| Crystal | Space group | Case | Method | Result |
|---|---|---|---|---|
| C8H8F6N2O4S2 | Cc | - | r2SCAN+rVV10 | energy separation ΔE to the next valence band 0.00 eV |
| A15 V3Al | - | +0.75% uniaxial strain along [110] | MACE-MPA-0 (machine-learned potential) | lowest optical-branch frequency at the BZ center (negative for an imaginary mode) 76.39 cm^-1 |
| CrNi6Au | P4/mmm | - | r2SCAN | average Bader charge of Cr 0.86 e; average Bader charge of Ni -0.05 e; average Bader charge of Au -0.57 e |
| YScTe2 | P-3m1 | - | r2SCAN+rVV10 | Y 4d partial density of states at the Fermi level per eV per Y atom 0.89; Sc 3d partial density of states at the Fermi level per eV per Sc atom 1.31; Te 5s partial density of states at the Fermi level per eV per Te atom 0.004; Te 5p partial density of states at the Fermi level per eV per Te atom 0.043 |
| Na2UPuBr8 | P2/m | - | r2SCAN+U | distance to the convex hull 39 meV/atom; theoretical density 4.65 g/cc |
| Pa2O4F | R-3m | - | r2SCAN | interband imaginary permittivity ε″ at 0.5 eV 7.0; interband imaginary permittivity ε″ at 0.75 eV 4.3; interband imaginary permittivity ε″ at 1 eV 3.3; interband imaginary permittivity ε″ at 1.25 eV 1.3; interband imaginary permittivity ε″ at 1.5 eV 0.56; interband imaginary permittivity ε″ at 2 eV 0.24 |
| Rb2RhS2 | Immm | - | r2SCAN+rVV10 shifted to the HSE06 gap | optical absorption edge at 10 μm⁻¹ (direct transitions only) 1.51 eV; theoretical maximum power conversion efficiency of a 0.5 μm thick solar cell from direct absorption 31.3 % |
| Bi13O20 | I23 | - | r2SCAN and HSE06 | frequency of the strongest IR mode 284 cm^-1; intensity of the strongest IR band 8213 km/mol; total intensity of the IR-active modes 35026 km/mol; highest infrared-active longitudinal optical mode frequency 620 cm^-1 |